Compound & Symmetry & Case & Method & Remark & Volume [Å³/atom] \\
\hline
HfSi3C4 & Amm2 & Amm2 order & r²SCAN & - & 12 \\
lanthanum tantalum platinum silicide (La$_2$TaPt$_4$Si$_3$) & P$\bar{4}$m2, no. 115 & - & PET-OMat-S (machine-learned potential) & - & 19 \\
Al$_5$As$_2$BiP$_2$ & R3m, no. 160 & - & r²SCAN & - & 23 \\
C$_{14}$H$_8$Br$_2$F$_2$O$_2$ & P2$_1$/c, no. 14 & - & r2SCAN+rVV10 & - & 11 \\
Ge$_2$Sb$_2$Sr & R$\bar{3}$m, no. 166 & - & MACE-MPA-0 (machine-learned potential) & - & 29 \\
intermetallic TiCoIrPt & Pmmm, no. 47 & - & r²SCAN & - & 14 \\
scandium tungsten telluride (Sc$_6$WTe$_2$) & P$\bar{6}$2m, no. 189 & - & r²SCAN & - & 23 \\
Sr3Pd20P6 & Fm-3m & - & r²SCAN & - & 16 \\
intermetallic CoW & Pm$\bar{3}$m, no. 221 & - & PBEsol & not the ground state & 13 \\
Ag2PdO3 & Cm & - & r²SCAN & - & 13 \\